Simulation summary

compound & symmetry & method & result \\
\hline
NaRhS2 & P-3m1 & SG4 & unit cell volume (4 atoms) 69.84 Å³; volume per atom 17.46 Å³ \\
n = 2 Ruddlesden–Popper Sr3Ti2O7 & - & PBE+D3 & cell volume V (Z = 2) 309.6 Å³ \\
Ag5Al & P-62m & r²SCAN+SOC & volume of the conventional unit cell 101.0 Å³; number of atoms in the cell 6 \\
VNb2TaO8 & P2/m & PBEsol & cell volume (Z = 1) 135.7 Å³ \\
BiTaSe4 & Cm & PBE+D3(BJ) & volume of the conventional unit cell (Z = 2) 299.9 Å³ \\
AgCdHgBSe4 & I-4 & r2SCAN & volume of the unit cell (Z = 2) 384.4 Å³ \\
C6Br4O6Ru2 & C2/m & r²SCAN+D3(BJ) & unit cell volume (36 atoms) 694.4 Å³ \\
Fe5Co3Ni2 & P4/mmm & LDA & unit cell volume (Z = 1) 105.7 Å³ \\
Mg6Te5Se & P31m & PBEsol & unit-cell volume 384.8 Å³; number of formula units Z 1; volume per atom 32.06 Å³ \\
CsCN (cesium cyanide) & R3m & PBEsol & unit cell volume (hexagonal axes, Z = 3) 217.0 Å³; volume per atom 24.11 Å³ \\
KRbSnCl6 & P3m1 & SOGGA & conventional cell volume 256.2 Å³; number of atoms in the cell 9 \\
Hf2CoSi2 & C2/m & r2SCAN & volume of the conventional unit cell 306.1 Å³; number of formula units Z 4 \\